Computed values

r²SCAN+U gives trigonal CsNaWF6 (No. 163) a valence-band separation Ev1 − Ev2 within the VBM spin channel of 0.00 eV.